DFT results

monoclinic Ti6CN in C2/m, monoclinic was studied in r²SCAN, where its imaginary part of the dielectric constant due to interband transitions at 0.5 eV equals 25, its imaginary part of the dielectric constant due to interband transitions at 0.75 eV equals 21, its imaginary part of the dielectric constant due to interband transitions at 1 eV equals 30, its imaginary part of the dielectric constant due to interband transitions at 1.25 eV equals 27, its imaginary part of the dielectric constant due to interband transitions at 1.5 eV equals 27 and its imaginary part of the dielectric constant due to interband transitions at 2 eV equals 18.
hexagonal YCuGe in P6_3/mmc, hexagonal was studied in r²SCAN, where its imaginary part of the dielectric constant due to interband transitions at 3 eV equals 8.5 and its imaginary part of the dielectric constant due to interband transitions at 5 eV equals 9.6.
Within r²SCAN, orthorhombic Mg8Rh2Ag in Cmmm, orthorhombic is found to have an imaginary part of the dielectric constant due to interband transitions at 0.5 eV of 87, an imaginary part of the dielectric constant due to interband transitions at 0.75 eV of 56, an imaginary part of the dielectric constant due to interband transitions at 1 eV of 31, an imaginary part of the dielectric constant due to interband transitions at 1.25 eV of 20, an imaginary part of the dielectric constant due to interband transitions at 1.5 eV of 16 and an imaginary part of the dielectric constant due to interband transitions at 2 eV of 15.
Within r²SCAN, tetragonal La2Pd3CuZn4 in P-4m2, tetragonal is found to have an imaginary part of the dielectric constant due to interband transitions at 3 eV of 8.4 and an imaginary part of the dielectric constant due to interband transitions at 5 eV of 4.5.